Within DFT (r2SCAN), CrGa (Pm-3m) (ε_[111] = -0.8%, uniaxial) is found to have a N(E) within ~0.4 eV of E$_{F}$ of 0.359 states/eV per atom, a max. atomic spin moment m$_{s}$ of 3.649 Bohr magnetons, a total energy per atom referenced to zero strain of 0.614 meV atom⁻¹ and a tension-positive uniaxial stress of -1.627 GPa.
Mn3Al2Si3 (P-1) was studied in DFT (r2SCAN), where its N(E) within ~0.4 eV of E$_{F}$ equals 0.378 states/eV per atom, its spin polarization near E$_{F}$ equals -73.07 % and its max. atomic spin moment m$_{s}$ equals 1.399 Bohr magnetons.
Zr$_{3}$GaSe (Cmcm) was studied in hybrid DFT (HSE06), where its N(E) within ~0.4 eV of E$_{F}$ equals 0.472 states/eV per atom.
Rh$_{3}$AuZn$_{4}$ (Pmmm) was studied in AM05, where its N(E) within ~0.4 eV of E$_{F}$ equals 0.373 states/eV per atom.
Within DFT (PBEsol), neutral antisite copper on the silver sublattice in AgCu$_{2}$ (Fd-3m) (48-atom host supercell) is found to have a N(E) within ~0.4 eV of E$_{F}$ of 0.299 states/eV per atom.
A neutral B interstitial in Sr5Al5Sn (P-6m2) (44-atom cell) was studied in r2SCAN+SOC, where its N(E) within ~0.4 eV of E$_{F}$ equals 0.326 states/eV per atom.
Within HISS, Zn substituting for Ga (site 4 of 7) in Ga7AlN6As2 (P3m1) (1 in 21) is found to have a N(E) within ~0.4 eV of E$_{F}$ of 0.053 states/eV per atom.
Within hybrid DFT (HSE06), Au$_{8}$Cu$_{7}$Mo (Cmmm) (long dopant–dopant distance) is found to have a N(E) within ~0.4 eV of E$_{F}$ of 0.323 states/eV per atom.